monoclinic CaMoN₃ in C2/m by DFT-r2SCAN -> net magnetic moment 0.00 μB per formula unit
monoclinic Ti₃O₃(AsO₄)₂ in C2/c by DFT-HSE06 -> net magnetic moment 0.00 μB per formula unit
tetragonal Hf₅Ir₄Co in P4/mmm by DFT-PBEsol (remark: not the ground state) -> net magnetic moment 1.47 μB per formula unit
Y4MnCuTi2O12 in P-1 by DFT-PBE (remark: another spin order may be lower) -> net magnetic moment 4.0 μB per formula unit
cubic Cs₂YAlF₆ in Fm3̄m by DFT-r2SCAN -> net magnetic moment 0.00 μB per formula unit
monoclinic Cu₆Al₁₉S₃₂ in Cm by DFT-r2SCAN (remark: the magnetic order is undecided) -> net magnetic moment 0.99 μB per formula unit
olivine-type Ca₂SiSe₄ by DFT-r2SCAN -> net magnetic moment 0.00 μB per formula unit
Lu2PtCO2 in Immm by r²SCAN+rVV10 -> net magnetic moment 0.00 μB per formula unit
cubic VPd₃ in Pm3̄m by r²SCAN+SOC (remark: doubtful: the cells may be in different spin or electronic states, so their differences needn't come from the stated change; other calculations of this phase find no net moment) -> net magnetic moment 1.40 μB per formula unit
tetragonal LiCuIn₂Se₄ in I4̄ by DFT-r2SCAN -> net magnetic moment 0.00 μB per formula unit
tetragonal RbPd₂Te₂ in I4/mmm by r²SCAN+rVV10 -> net magnetic moment 0.00 μB per formula unit
rhombohedral Pa₃AsN₄ in R3̄m by DFT-r2SCAN -> net magnetic moment 0.00 μB per formula unit
GdNb2Al4 in I4/mmm by HISS (remark: another spin order may be lower) -> net magnetic moment 7.22 μB per formula unit
tetragonal UNCl in P4/nmm by optB86b-vdW+U+SOC (remark: other calculations of this phase find no net moment) -> net magnetic moment 1.46 μB per formula unit
trigonal NaCuNiF₆ in P3̄1c by r²SCAN+U (remark: the magnetic order is undecided) -> net magnetic moment 0.00 μB per formula unit
Cu2Zn2S3 in P3m1 by DFT-r2SCAN -> net magnetic moment 0.00 μB per formula unit
Sr2TiGaN in P4/mmm by DFT-PBEsol (remark: another spin order may be lower) -> net magnetic moment 0.93 μB per formula unit
tetragonal Sc₄TiIn₃ in I4/mmm by DFT-r2SCAN -> net magnetic moment 0.00 μB per formula unit
rhombohedral BaPt₃ in R3̄m by DFT-r2SCAN -> net magnetic moment 0.00 μB per formula unit
tetragonal VNi₈ in I4/mmm by DFT-r2SCAN -> net magnetic moment 2.79 μB per formula unit
hexagonal HfV₆Sn₂Ge₄ in P6/mmm by DFT-r2SCAN -> net magnetic moment 0.00 μB per formula unit
ScAlCr2S6 in R3 by DFT-r2SCAN -> net magnetic moment 6.0 μB per formula unit
tetragonal CeRuN₂H in P4/mmm by DFT-r2SCAN (remark: the magnetic order is undecided) -> net magnetic moment 0.97 μB per formula unit
rhombohedral CdGaAsO in R3 by r²SCAN+rVV10 -> net magnetic moment 0.00 μB per formula unit
monoclinic Bi₃TeSe₆ in P2₁/m by r²SCAN+rVV10 -> net magnetic moment 0.00 μB per formula unit
orthorhombic Zn₃IO₅F₃ in Cmmm by r²SCAN+rVV10 -> net magnetic moment 0.00 μB per formula unit
orthorhombic KBa₂Ta₃O₁₀ in Amm2 by DFT-r2SCAN -> net magnetic moment 0.00 μB per formula unit
SrLaCoO4 in I4mm by r²SCAN+U -> net magnetic moment 0.00 μB per formula unit
BaHgO2 in R-3m by DFT-r2SCAN -> net magnetic moment 0.00 μB per formula unit
monoclinic Zr₂VSi in C2/m by DFT-r2SCAN -> net magnetic moment 0.00 μB per formula unit
Ca3Cu2O5 in Immm by DFT-r2SCAN -> net magnetic moment 0.00 μB per formula unit
orthorhombic Cs₂AgF₄ in Cmce by rev-vdW-DF2 (remark: in its own antiferromagnetic order) -> net magnetic moment 0.00 μB per formula unit